Simulation summary

## MgGa$_{2}$Te$_{4}$ (space group I-4)
r2SCAN+rVV10 and r2SCAN results
largest shear thickness coupling k2: 0.4 %
largest clamped film e31f: 0.11 C/m²
largest harvesting figure: 0.12 GPa

## La$_{3}$Si$_{2}$O$_{7}$Cl$_{3}$ (space group P2$_{1}$)
r2SCAN meta-GGA results
largest shear thickness coupling k2: 2.3 %
largest clamped film e31f: 0.30 C/m²
largest harvesting figure: 0.74 GPa

## MnGa$_{2}$Se$_{4}$ (space group I-4)
r2SCAN and PBEsol+U results
largest shear thickness coupling k2: 0.2 %
largest clamped film e31f: 0.11 C/m²
largest harvesting figure: 0.1 GPa

## ZnBeSe$_{2}$ (space group Cm)
r2SCAN meta-GGA results
largest shear thickness coupling k2: 0.2 %
largest clamped film e31f: 0.09 C/m²
largest harvesting figure: 0.12 GPa

## Ni$_{2}$MnSnO$_{6}$ (space group R3)
r2SCAN+U and HSE06 results
largest shear thickness coupling k2: 1.4 %
largest clamped film e31f: 0.56 C/m²
largest harvesting figure: 2.9 GPa

## GaZrMoO$_{6}$ (space group P4$_{2}$nm)
r2SCAN+U and HSE06 results
largest shear thickness coupling k2: 5.7 %
largest clamped film e31f: 3.63 C/m²
largest harvesting figure: 12.9 GPa

## Ca$_{4}$EuO(BO$_{3}$)$_{3}$ (space group Cm)
r2SCAN and HSE06 results
largest shear thickness coupling k2: 12.2 %
largest clamped film e31f: 0.81 C/m²
largest harvesting figure: 6.0 GPa

## Mn(IO$_{3}$)$_{2}$ (space group P2$_{1}$)
r2SCAN and HSE06 results
largest shear thickness coupling k2: 26.5 %
largest clamped film e31f: 0.36 C/m²
largest harvesting figure: 1.4 GPa

## TaFeRuAl (space group F-43m)
r2SCAN meta-GGA results
largest shear thickness coupling k2: 0.4 %
largest clamped film e31f: 0.53 C/m²
largest harvesting figure: 0.62 GPa

## Mg$_{4}$CdS$_{5}$ (space group I-4m2)
r2SCAN meta-GGA results
largest shear thickness coupling k2: 4.9 %
largest clamped film e31f: 0.32 C/m²
largest harvesting figure: 1.7 GPa

## BaAu$_{2}$SnSe$_{3}$S (space group P1)
r2SCAN+rVV10 and r2SCAN results
largest shear thickness coupling k2: 1.8 %
largest clamped film e31f: 0.28 C/m²
largest harvesting figure: 0.56 GPa

## CsBe2(BO3)F2 (space group R32)
r2SCAN meta-GGA results
largest shear thickness coupling k2: 0.0 %
largest clamped film e31f: 0.02 C/m²
largest harvesting figure: 0.01 GPa

## ZnMnO$_{2}$ (space group I-42d)
r2SCAN+U and HSE06 results
largest shear thickness coupling k2: 13.1 %
largest clamped film e31f: 0.88 C/m²
largest harvesting figure: 9.9 GPa

## VP2S6 (space group P1)
r2SCAN+rVV10 and HSE06 results
largest shear thickness coupling k2: 1.1 %
largest clamped film e31f: 0.31 C/m²
largest harvesting figure: 0.62 GPa

## InAlAs2 (space group R3m)
r2SCAN+rVV10 and r2SCAN results
largest shear thickness coupling k2: 0.1 %
largest clamped film e31f: 0.06 C/m²
largest harvesting figure: 0 GPa

## GaIrS (space group Pmn2$_{1}$)
r2SCAN meta-GGA results
largest shear thickness coupling k2: 0.3 %
largest clamped film e31f: 0.28 C/m²
largest harvesting figure: 0.36 GPa